Task: estimate the r2SCAN+rVV10 result for C₈H₅F₂N₃S (P2₁/c).
Answer: energy of formation -0.18 eV per atom

Task: estimate the r2SCAN with HSE06 band edges result for Al on Ge's site in AgGeSiP3 (Cm) (in the growth that favours it most) (remark: Its formation energy is below zero at every Fermi level, so either the crystal takes up this defect in bulk, or a competing phase that would limit it isn't listed).
Answer: formation energy with Fermi level at valence band top (charge 0) -0.16 eV and formation energy with Fermi level at valence band top (charge -1) -0.11 eV

Q: What does r2SCAN with HSE06 band edges give for a vacant Pt site in CaCl2-type platinic oxide (Δμ from equilibrium with the host's decomposition products) (remark: further charges may be stable)?
A: The formation energy with Fermi level at valence band top (charge -1) is 5.53 eV, the formation energy with Fermi level at valence band top (charge -2) is 7.02 eV, the formation energy with Fermi level at valence band top (charge -3) is 8.74 eV and the formation energy with Fermi level at valence band top (charge -4) is 10.87 eV.

Task: estimate the PBEsol result for MgAuZn₂Se₄ (I4̄2m) (+2.4% (001) biaxial strain).
Answer: volume 24.2 Å³ per atom